DFT results

1. TaIr2In in I4/mmm: OFR2 volume of the conventional unit cell 128.4 Å³, number of formula units Z 2
2. Ge in I4_1/amd: rVV10 volume of the conventional unit cell (4 atoms) 97.63 Å³
3. TlAgHgS2 in C2/m: r²SCAN+rVV10 volume of the conventional unit cell (20 atoms) 491.4 Å³, volume per atom 24.57 Å³
4. SrMgAsBr in P4/nmm: DFT-r2SCAN volume of the conventional unit cell (8 atoms) 217.1 Å³, volume per atom 27.13 Å³
5. Sr2AlBiO6 in I4/m: DFT-r2SCAN volume of the conventional unit cell 250.3 Å³, number of atoms in the cell 20
6. CoAg2Al5 in P-3m1: DFT-PBE volume of the conventional unit cell (Z = 1) 125.4 Å³
7. ScPt6Zn in P4/mmm: DFT-PBEsol volume of the conventional unit cell 119.8 Å³, number of atoms in the cell 8
8. WReSe4 in P-6m2: rev-vdW-DF2 volume of the conventional unit cell 122.4 Å³, number of atoms in the cell 6
9. AcKSe2 in R-3m: DFT-r2SCAN volume of the conventional unit cell (hexagonal axes, Z = 3) 416.2 Å³
10. CaAsP in Pm: MACE-MPA-0 (machine-learned potential) volume of the conventional unit cell 130.4 Å³, number of formula units Z 2
11. HfTiPd4 in C2/m: DFT-r2SCAN volume of the conventional unit cell 192.0 Å³, number of formula units Z 2
12. Gd2SnO5 in R-3m: r²SCAN+rVV10 volume of the conventional unit cell (hexagonal axes, 24 atoms) 308.2 Å³
13. Li2CuAl in P63/mmc: r²SCAN+rVV10 volume of the conventional unit cell 133.4 Å³, number of atoms in the cell 8
14. B2SeS in P2/m: r²SCAN+D4 volume of the conventional unit cell 120.5 Å³, number of formula units Z 2, volume per atom 15.06 Å³
15. Y3ZnIn2 in P4/mmm: DFT-r2SCAN volume of the conventional unit cell (6 atoms) 150.8 Å³
16. NaLuS2 in R-3m: DFT (LDA) volume of the conventional unit cell (hexagonal axes) 243.3 Å³, number of formula units Z 3